First-principles data

- Li2GaAlO4 (Pmn21): HSE06 theoretical smallest direct gap 5.704 eV
- Li3N (P6/mmm), +2.4% biaxial strain in the (0001) plane: PBEsol strain normal to the (0001) plane -0.231 %
- monoclinic MgAlPO (#3): r²SCAN+rVV10 magnetic moment 0.0 μB per atom
- orthorhombic Y3AsSe2 (#71): r2SCAN states at the Fermi level 0.39 per eV per atom
- tetragonal inverse spinel magnesium orthostannate, T = 300 K: r2SCAN lattice thermal conductivity 17 W/(m K), isotopically pure lattice thermal conductivity 18 W/(m K), lattice thermal conductivity in 100 nm grains 6.9 W/(m K), lattice thermal diffusivity 6.4 mm²/s, isochoric heat capacity 2.66 MJ/(m³ K), heat capacity weighted anharmonic linewidth percent of frequency 0.90
- Sc6SnGe2Se3 (C2/m): r2SCAN states at Fermi level with spin-orbit coupling 0.21 per eV per atom
- Y4RuIn3 (P4/mmm): r2SCAN field gradient Vzz (Ru) 3.71 ×10²¹ V/m², field gradient's asymmetry (Ru) 0.00, quadrupole coupling size (Ru) 41.3 MHz, highest NQR line (Ru) 12.4 MHz
- tetragonal BiAlRuO6 (#102), T = 300 K: r2SCAN cubic forces at classical thermal displacements percent of harmonic 13, four phonon percent of heat carrying phonons scattering 3, tunnelling percent of conductivity 3
- cubic LaPd3(111)/cubic BAs(111)A, lattice match 3: r²SCAN+rVV10 (remark: this method failed a lab check: work of separation) work of separation 2.28 J/m²
- rocksalt cadmium monosulfide (#225), In_Cd defect: HSE06 transition level above valence band (+1/0) 1.24 eV, transition level below conduction band (+1/0) 0.00 eV; vs experimental value: CdS (P63mc): defect level below the conduction band 0.0338 eV (for In, donor), defect level below the conduction band 27 meV (for In, donor, from fit to carrier concentration versus temperature, temperature-dependent Hall effect)
- trigonal Eu2H3Cl (#164), Br_Cl defect, substituted fraction x = 1/4: r2SCAN net spin moment of the cell 56 μB, largest spin moment on one atom 6.755 μB
- CuAu-ordered GaAlAs2 (P-4m2), (100) surface: HSE06, as a correction to r²SCAN+rVV10 surface ionisation energy by HSE06 5.54 eV, surface electron affinity by HSE06 at the most stable face 3.57 eV
- tetragonal AgCNH2S2 (#122): r2SCAN electronic permittivity 5.03, ionic permittivity 3.64, refractive index 2.24, birefringence 0.126, reflectance below the gap 0.147, electronic polarisability 13.4 Å³ per formula unit
- tetragonal SrAuZn2Al (#107): r2SCAN field gradient Vzz (Sr) 3.03 ×10²¹ V/m², field gradient's asymmetry (Sr) 0.00, quadrupole coupling size (Sr) 22.4 MHz, highest NQR line (Sr) 3.73 MHz, field gradient Vzz (Zn) -1.29 ×10²¹ V/m²
- trigonal CuCdZnTe3 (#164): r²SCAN+rVV10, harmonic lowest optical phonon at Γ (negative if imaginary) by r2SCAN -27 cm⁻¹, highest phonon at Γ without the LO shift by r2SCAN 183 cm⁻¹, lowest phonon among the waves that double the cell (negative if imaginary) by r2SCAN -27 cm⁻¹, most imaginary phonon (negative, or 0 if there is none) by r2SCAN -27 cm⁻¹, top of the phonon spectrum by r2SCAN 190 cm⁻¹
- In7AlP8 (F-43m): r2SCAN lowest optical phonon at the zone centre (negative if imaginary) 55.34 cm⁻¹, mean lattice thermal conductivity at 300 K 37.44 W/(m K), mean lattice thermal conductivity at 300 K with a single isotope of each element 37.72 W/(m K)
- Rb2AgPdF6 (Fm-3m): r2SCAN site moments (Ag) -0.13 μB, site moments (Pd) 0.84 μB
- Zr3Co (Cmcm): r2SCAN (remark: metallic, and in good metals electrons carry most of the heat) bulk over shear modulus 2.50, longitudinal sound speed 4.70 km/s, transverse sound speed 2.40 km/s, mean sound speed 2.69 km/s, Debye temperature 296 K, minimum lattice thermal conductivity 0.72 W/(m K)
- hexagonal Cu6InGe (#187): r2SCAN interband ε2 (0.5 eV) 91, interband ε2 (0.75 eV) 47, interband ε2 (1 eV) 19, interband ε2 (1.25 eV) 9.5, interband ε2 (1.5 eV) 7.2, interband ε2 (2 eV) 15
- β-trisilicon tetranitride, C_Si-V_Si: HSE06 (remark: the host may rearrange around C_Si–v_Si(-1); C_Si–v_Si can rearrange into a lower defect) net spin moment (charge -1) 1 μB
- Ba4SbTeI2 (P2/m): r²SCAN+rVV10 theoretical band gap with spin-orbit coupling 0.00 eV
- tetragonal Rh2MnAl (#123): MS2 (remark: doubtful: it includes the strain energy of another functional's geometry) formation energy -0.7 eV per atom
- hexagonal BaVO3 (#194), double counting: fixed, bands: r2scan, kelvin: 600: r²SCAN+DMFT at 600 K with a fixed double counting magnetic ions' share of the states at the poorer edge of the gap by DMFT, taken as 0 if there is no gap or a wide band sets it 0.00 %
- monoclinic Ca3Pd7Si4 (#12): r2SCAN unscreened plasma energy of free electrons 3.12 eV, least unscreened plasma energy over polarisations 2.59 eV, lowest plasmon 14.09 eV, plasmonic quality −ε1/ε2 at 633 nm 0.27, sunlight absorbed by an opaque piece 40 %, daylight through a 10 nm film 29 %